{"formula": "ZrNb2", "sg": "P63/mmc", "xc": "r²SCAN", "unit cell volume [Å³]": 240.5, "number of atoms in the cell": 12, "volume per atom [Å³]": 20.04}
{"formula": "FrScSe2", "sg": "R-3m", "xc": "PET-MAD-S 1.6+D3(BJ) (machine-learned potential)", "unit cell volume (hexagonal axes) [Å³]": 358.0, "number of atoms in the cell": 12}
{"formula": "Mg3Y3AgCuZn", "sg": "P-6", "xc": "GGA-PBEsol", "unit cell volume (Z = 1) [Å³]": 196.2}
{"formula": "iridium ditelluride (IrTe2)", "sg": "C2/m", "xc": "PET-MAD-S 1.6 (machine-learned potential)", "unit cell volume (Z = 6) [Å³]": 439.2}
{"formula": "PbMnBr2I2", "sg": "C2/m", "xc": "r²SCAN+rVV10", "unit cell volume (12 atoms) [Å³]": 412.8}
{"formula": "GeTe4Zr", "sg": "Cmc21", "xc": "r²SCAN+rVV10", "unit cell volume [Å³]": 718.8, "number of formula units Z": 4, "volume per atom [Å³]": 29.95}
{"formula": "Ag6P2TeS7", "sg": "Pm", "xc": "PET-OMat-S (machine-learned potential)", "unit cell volume [Å³]": 364.4, "number of formula units Z": 1}
{"formula": "Hg4SeTe3", "sg": "P3m1", "xc": "Stillinger-Weber (force field)", "unit cell volume [Å³]": 258.0, "number of formula units Z": 1, "volume per atom [Å³]": 32.24}
{"formula": "V4ZnC2As", "sg": "P-6m2", "xc": "r²SCAN", "unit cell volume [Å³]": 94.72, "number of atoms in the cell": 8}
{"formula": "N3TaTi2", "sg": "I4/mmm", "xc": "SOGGA", "unit cell volume [Å³]": 116.4, "number of formula units Z": 2}
{"formula": "M'-yttrium tantalate", "xc": "SevenNet-0 (machine-learned potential)", "unit cell volume [Å³]": 152.6, "number of atoms in the cell": 12}
{"formula": "CuRuZn2", "sg": "Fm-3m", "xc": "GGA-PBEsol", "unit cell volume [Å³]": 204.6, "number of formula units Z": 4}